{"formula": "chalcopyrite BeSiN2", "sg": "I-42d", "case": "N vacancy, in the growth that favours it most", "xc": "r2SCAN with HSE06 band edges", "formation energy with Fermi level at valence band top (charge +3) [eV]": -2.75, "formation energy with Fermi level at valence band top (charge +2) [eV]": -1.90, "formation energy with Fermi level at valence band top (charge +1) [eV]": -1.02, "formation energy with Fermi level at valence band top (charge 0) [eV]": 3.62, "formation energy with Fermi level at valence band top (charge -1) [eV]": 8.72}
{"formula": "Cd2 Te3 Zn1", "sg": "Cc, no. 9", "case": "missing Te atom (v(Te)), 4a site (0.14, 0.08, 0.38), most favorable growth conditions for the defect", "xc": "r2SCAN+rVV10 with HSE06 band edges", "remark": "further charges may be stable", "formation energy with Fermi level at valence band top (charge +2) [eV]": 0.42, "formation energy with Fermi level at valence band top (charge +1) [eV]": 1.57, "formation energy with Fermi level at valence band top (charge 0) [eV]": 1.83, "formation energy with Fermi level at valence band top (charge -1) [eV]": 3.27, "formation energy with Fermi level at valence band top (charge -2) [eV]": 4.69, "formation energy with Fermi level at valence band top (charge -3) [eV]": 7.21}
{"formula": "Mg3ZnS4", "sg": "P-43m", "case": "Mg on Zn's site, in the growth that favours it most", "xc": "r2SCAN with HSE06 band edges", "formation energy with Fermi level at valence band top (charge +2) [eV]": 0.54, "formation energy with Fermi level at valence band top (charge 0) [eV]": -0.05, "formation energy with Fermi level at valence band top (charge -1) [eV]": 4.93}
{"formula": "full-Heusler Ru2TiSn", "case": "missing Ru atom (v(Ru)), under the most favorable growth conditions for the defect", "xc": "r2SCAN with HSE06 band edges", "remark": "further charges may be stable", "formation energy with Fermi level at valence band top (charge -2) [eV]": 0.01}
{"formula": "As3 Sb1 Se6", "sg": "P2_1/m, no. 11", "case": "N at the Se position (N(Se)), 2e site at (0.6, 0.25, 0.44), most favorable growth conditions for the defect", "xc": "r2SCAN+rVV10 with HSE06 band edges", "formation energy with Fermi level at valence band top (charge +1) [eV]": 3.48, "formation energy with Fermi level at valence band top (charge 0) [eV]": 2.71, "formation energy with Fermi level at valence band top (charge -1) [eV]": 2.71}
{"formula": "LiNbO3-type ZnTiO3", "sg": "R3c", "case": "F on O's site, in the growth that favours it most", "xc": "r2SCAN with HSE06 band edges", "remark": "further charges may be stable", "formation energy with Fermi level at valence band top (charge +1) [eV]": -3.02, "formation energy with Fermi level at valence band top (charge 0) [eV]": 0.75}
{"formula": "Mo1 S4 W1", "sg": "P-3m1, no. 164", "case": "Fe at the W position (Fe(W)), under the most favorable growth conditions for the defect", "xc": "r2SCAN+rVV10 with HSE06 band edges", "remark": "further charges may be stable", "formation energy with Fermi level at valence band top (charge +1) [eV]": 2.00, "formation energy with Fermi level at valence band top (charge 0) [eV]": 2.32, "formation energy with Fermi level at valence band top (charge -1) [eV]": 2.88, "formation energy with Fermi level at valence band top (charge -2) [eV]": 4.39}
{"formula": "hexagonal La2O3", "sg": "P-3m1, no. 164", "case": "interstitial H atom (H(i)), under the most favorable growth conditions for the defect", "xc": "r2SCAN with HSE06 band edges", "remark": "further charges may be stable", "formation energy with Fermi level at valence band top (charge +1) [eV]": -1.73, "formation energy with Fermi level at valence band top (charge -1) [eV]": 4.70}
{"formula": "In1 Si1 Te3", "sg": "P-31m, no. 162", "case": "interstitial H atom (H(i)), under the most favorable growth conditions for the defect", "xc": "r2SCAN+rVV10 with HSE06 band edges", "formation energy with Fermi level at valence band top (charge +1) [eV]": 0.91, "formation energy with Fermi level at valence band top (charge -1) [eV]": 2.52}
{"formula": "AuGeAs", "sg": "C2", "case": "Au vacancy, in the growth that favours it most", "xc": "r2SCAN with HSE06 band edges", "formation energy with Fermi level at valence band top (charge 0) [eV]": 2.14, "formation energy with Fermi level at valence band top (charge -1) [eV]": 2.15, "formation energy with Fermi level at valence band top (charge -2) [eV]": 2.84, "formation energy with Fermi level at valence band top (charge -3) [eV]": 3.67}
{"formula": "O7 Ta1 Y3", "sg": "C222_1, no. 20", "case": "Cl at the O position (Cl(O)), 8c site (0.18, 0.37, 0.54), most favorable growth conditions for this defect", "xc": "r2SCAN with HSE06 band edges", "remark": "further charges may be stable", "formation energy with Fermi level at valence band top (charge +1) [eV]": -1.89}
{"formula": "Be1 Te4 Zn3", "sg": "P-43m, no. 215", "case": "N at the Te position (N(Te)), under the most favorable growth conditions for the defect", "xc": "r2SCAN+rVV10 with HSE06 band edges", "formation energy with Fermi level at valence band top (charge 0) [eV]": 3.90, "formation energy with Fermi level at valence band top (charge -1) [eV]": 4.00}
{"formula": "Ca1 Cu2 O4", "sg": "I4_1/a, no. 88", "case": "La at the Ca position (La(Ca)), Δμ from equilibrium with the host's decomposition products", "xc": "r2SCAN with HSE06 band edges", "remark": "further charges may be stable", "formation energy with Fermi level at valence band top (charge +1) [eV]": -1.85}
{"formula": "O4 Pb1 U1", "sg": "Pbcm, no. 57", "case": "missing O atom (v(O)), 8e site at (0.3, 0.09, 0.58), most favorable growth conditions for the defect", "xc": "r2SCAN with HSE06 band edges", "remark": "further charges may be stable", "formation energy with Fermi level at valence band top (charge +2) [eV]": -2.40, "formation energy with Fermi level at valence band top (charge +1) [eV]": -0.89}
{"formula": "orthorhombic perovskite YScO3", "case": "Sc-on-Y antisite (Sc(Y)), under the most favorable growth conditions for the defect", "xc": "r2SCAN with HSE06 band edges", "remark": "further charges may be stable", "formation energy with Fermi level at valence band top (charge 0) [eV]": 0.66, "formation energy with Fermi level at valence band top (charge -1) [eV]": 6.09, "formation energy with Fermi level at valence band top (charge -2) [eV]": 11.85}
{"formula": "luzonite Cu3AsS4", "case": "Cu-on-As antisite (Cu(As)), under the most favorable growth conditions for the defect", "xc": "r2SCAN with HSE06 band edges", "formation energy with Fermi level at valence band top (charge -2) [eV]": 1.55}
{"formula": "In1 S3 Sc1", "sg": "Cmc2_1, no. 36", "case": "Mg at the In position (Mg(In)), under the most favorable growth conditions for the defect", "xc": "r2SCAN+rVV10 with HSE06 band edges", "formation energy with Fermi level at valence band top (charge +1) [eV]": 1.41, "formation energy with Fermi level at valence band top (charge 0) [eV]": 1.51, "formation energy with Fermi level at valence band top (charge -1) [eV]": 1.75}
{"formula": "perovskite KMgF3", "sg": "Pm-3m, no. 221", "case": "F interstitial (F(i)), under the most favorable growth conditions for the defect", "xc": "r2SCAN with HSE06 band edges", "formation energy with Fermi level at valence band top (charge +1) [eV]": 1.65, "formation energy with Fermi level at valence band top (charge 0) [eV]": 2.61, "formation energy with Fermi level at valence band top (charge -1) [eV]": 5.88}
{"formula": "KGeO(PO4)", "sg": "Pna21", "case": "Sb on Ge's site, site 4a at 0.13 0.5 0.56, in the growth that favours it most", "xc": "r2SCAN with HSE06 band edges", "formation energy with Fermi level at valence band top (charge +1) [eV]": -2.83, "formation energy with Fermi level at valence band top (charge 0) [eV]": 1.37, "formation energy with Fermi level at valence band top (charge -1) [eV]": 5.04}
{"formula": "Bi2 S1 Se2", "sg": "R3m, no. 160", "case": "S interstitial (S(i)), under the most favorable growth conditions for the defect", "xc": "r2SCAN+rVV10 with HSE06 band edges", "formation energy with Fermi level at valence band top (charge +3) [eV]": 0.35, "formation energy with Fermi level at valence band top (charge +1) [eV]": 1.02, "formation energy with Fermi level at valence band top (charge 0) [eV]": 1.12}
{"formula": "Ga3 N3 O1 Zn1", "sg": "P1, no. 1", "case": "O-on-N antisite (O(N)), 1a position, fractional coordinates 0.15, 0.33, 0.44, equilibrated with the crystal's decomposition phases", "xc": "r2SCAN with HSE06 band edges", "formation energy with Fermi level at valence band top (charge +1) [eV]": -1.84, "formation energy with Fermi level at valence band top (charge 0) [eV]": 0.74}
{"formula": "HgCdTe2", "sg": "Pmn21", "case": "Hg vacancy, in the growth that favours it most", "xc": "r2SCAN+rVV10 with HSE06 band edges", "formation energy with Fermi level at valence band top (charge +2) [eV]": 1.58, "formation energy with Fermi level at valence band top (charge +1) [eV]": 2.24, "formation energy with Fermi level at valence band top (charge 0) [eV]": 1.28, "formation energy with Fermi level at valence band top (charge -2) [eV]": 1.80}
{"formula": "Bi6O8S", "sg": "R-3", "case": "O vacancy, site 6c at 0 0 0.4, in the growth that favours it most", "xc": "r2SCAN with HSE06 band edges", "remark": "further charges may be stable; The perfect crystal gains by a distortion that a defect or a carrier set off in another calculation, so it is probably unstable at 0 K, and these numbers are for the undistorted form", "formation energy with Fermi level at valence band top (charge +2) [eV]": -3.44, "formation energy with Fermi level at valence band top (charge +1) [eV]": -1.03, "formation energy with Fermi level at valence band top (charge 0) [eV]": 1.30}
{"formula": "Cu1 In2 P1 S2", "sg": "I-4m2, no. 119", "case": "P-on-S antisite (P(S)), under the most favorable growth conditions for the defect", "xc": "r2SCAN with HSE06 band edges", "remark": "further charges may be stable", "formation energy with Fermi level at valence band top (charge -1) [eV]": 1.40}
{"formula": "petedunnite (CaZnSi2O6)", "case": "missing Ca atom (v(Ca)), under the most favorable growth conditions for the defect", "xc": "r2SCAN with HSE06 band edges", "remark": "further charges may be stable", "formation energy with Fermi level at valence band top (charge -1) [eV]": 4.89, "formation energy with Fermi level at valence band top (charge -2) [eV]": 6.76}
{"formula": "N2 O2 Pt1", "sg": "R-3m, no. 166", "case": "missing N atom (v(N)), Δμ from equilibrium with the host's decomposition products", "xc": "r2SCAN+rVV10 with HSE06 band edges", "formation energy with Fermi level at valence band top (charge +1) [eV]": 2.27, "formation energy with Fermi level at valence band top (charge 0) [eV]": 3.14, "formation energy with Fermi level at valence band top (charge -1) [eV]": 5.43, "formation energy with Fermi level at valence band top (charge -2) [eV]": 7.99}
{"formula": "ottemannite Sn2S3", "case": "Br at the S position (Br(S)), 4c site (0.28, 0.25, 0.71), most favorable growth conditions for this defect", "xc": "r2SCAN+rVV10 with HSE06 band edges", "formation energy with Fermi level at valence band top (charge +1) [eV]": -0.09, "formation energy with Fermi level at valence band top (charge -1) [eV]": 1.83}
{"formula": "SrZn2O3", "sg": "Immm", "case": "Li on Zn's site, in the growth that favours it most", "xc": "r2SCAN with HSE06 band edges", "remark": "further charges may be stable", "formation energy with Fermi level at valence band top (charge +1) [eV]": 1.04, "formation energy with Fermi level at valence band top (charge -1) [eV]": 1.23}
{"formula": "Mg3N2", "sg": "Ia-3", "case": "N vacancy, site 8a at 0 0 0, in the growth that favours it most", "xc": "r2SCAN with HSE06 band edges", "formation energy with Fermi level at valence band top (charge +3) [eV]": -2.48, "formation energy with Fermi level at valence band top (charge +2) [eV]": -2.19, "formation energy with Fermi level at valence band top (charge +1) [eV]": -1.10, "formation energy with Fermi level at valence band top (charge 0) [eV]": 1.62}
{"formula": "Ba1 O2 Se2 Sr1 Zn2", "sg": "P3m1, no. 156", "case": "Al at the Zn position (Al(Zn)), 1c (2/3, 1/3, 0.77), at the chemical potentials most favorable to the defect", "xc": "r2SCAN with HSE06 band edges", "formation energy with Fermi level at valence band top (charge +1) [eV]": 0.45, "formation energy with Fermi level at valence band top (charge 0) [eV]": 3.56, "formation energy with Fermi level at valence band top (charge -1) [eV]": 7.26}
{"formula": "S3 Se1 W2", "sg": "Pm, no. 6", "case": "S-on-W antisite (S(W)), Wyckoff position 1b at (0.49, 0.5, 1.0), most favourable chemical potential limit for the defect", "xc": "r2SCAN+rVV10 with HSE06 band edges", "formation energy with Fermi level at valence band top (charge +1) [eV]": 4.37, "formation energy with Fermi level at valence band top (charge 0) [eV]": 4.23, "formation energy with Fermi level at valence band top (charge -1) [eV]": 5.00, "formation energy with Fermi level at valence band top (charge -2) [eV]": 6.25, "formation energy with Fermi level at valence band top (charge -3) [eV]": 8.26}
{"formula": "zinc-blende MgSe", "case": "interstitial H atom (H(i)), under the most favorable growth conditions for the defect", "xc": "r2SCAN+rVV10 with HSE06 band edges", "formation energy with Fermi level at valence band top (charge +1) [eV]": 0.29, "formation energy with Fermi level at valence band top (charge 0) [eV]": 2.71, "formation energy with Fermi level at valence band top (charge -1) [eV]": 4.28}